Simulation summary

Crystal; Symmetry; System; Method; Remark; Result
VSnCdF6; P-31c; -; r²SCAN+U; -; "ΔE to next VB (same spin) 0.00 eV; energy distance to the opposite-spin VBM 2.31 eV"
(114) Rh3Zr2Hf surface; Immm; -; r²SCAN+rVV10; -; surface energy γ 2.26 J m-2
Rb2LiAlAs2; Ibam; -; r²SCAN+rVV10; -; "K/μ 1.65; longitudinal sound velocity vL 3.62 km s⁻¹; shear-wave speed cs 2.09 km s⁻¹; mean sound speed 2.32 km s⁻¹; Debye temperature θD 233 K; minimum lattice thermal conductivity 0.49 W/(m K)"
CsH(111)/MoSe2(0001) junction; -; -; r²SCAN+rVV10 with HSE06 band edges; -; "band offset VBM(film) − VBM(substrate) 0.891 eV; band offset CBM(film) − CBM(substrate) 2.71 eV"
NiLaB3O7; Cmme; -; r²SCAN+U; -; "electron effective mass for density of states calculations 9.2 m_e; effective density of states in the conduction band at 300 K 7e+20 per cm³; splitting between the lowest CB and the next like-spin CB 0.00 eV; hole mass 13 m_e; hole density-of-states effective mass 12 m_e; effective DOS Nv (T = 300 K) 1e+21 per cm³"
haidingerite (CaHAsO4·H2O); -; O vacancy (V(O)), site 8d at 0.11 0.01 0.66, in the growth that favours it most; r²SCAN+rVV10 with HSE06 band edges; further charges may be stable; defect formation enthalpy with the Fermi energy at midgap 1.60 eV
Mg4B6O12S; I-43m; holes; r²SCAN + spin-orbit coupling; -; "highest power factor normalised by the relaxation time at 300 K 15 ×10¹⁰ W/(m K² s); highest power factor normalised by the relaxation time at 600 K 20 ×10¹⁰ W/(m K² s); highest power factor normalised by the relaxation time at 900 K 19 ×10¹⁰ W/(m K² s)"
VBaAsO6; P-31m; -; DFT-PBEsol; -; "energy relative to the P312 ordering -20.46 meV atom⁻¹; hole effective mass (harmonic mean over directions) 1.308 m_e"